TaRuAgNi in Pmmm / LDA / formation energy from the elements -0.1 eV/atom
K2NiF4-type Rb2ZnF4 / AM05 / formation energy from the elements -2.7 eV/atom
Mg3BiSb5 in No. 160 / r²SCAN+rVV10 / formation energy from the elements -0.2 eV/atom
palmierite-type Ba3Nb2O8 in No. 166 / GGA-PBEsol / formation energy from the elements -3.0 eV/atom
Ta6Ga5 in No. 194 / r²SCAN / formation energy from the elements -0.3 eV/atom
Zr0.75Hf0.25 in P63/mmc, random alloy / r²SCAN / formation energy from the elements 0.0 eV/atom
CaRu2SiGe in No. 107 / LDA (remark: doubtful: it includes the strain energy of another functional's geometry) / formation energy from the elements -0.6 eV/atom
HgZn4Se2Te3 in R3m / GGA-PBEsol / formation energy from the elements -0.4 eV/atom